Computed values

Ag2Al2TeS3 (C2), interstitial H by the study of a defect (r2SCAN, against HSE06's band edges) -> formation energy of the defect with the Fermi level at mid-gap, under growth conditions that favour it 1.56 eV
KNaRhF6 (P312) by DFT (r2SCAN) -> Vzz at the K nucleus -1.04 ×10²¹ V/m², quadrupole asymmetry parameter for potassium 0.00, modulus of the potassium nuclear quadrupole coupling e²Qq/h 1.52 MHz, highest NQR transition frequency for K 0.761 MHz, Vzz at the Na nucleus 0.71 ×10²¹ V/m², quadrupole asymmetry parameter for sodium 0.00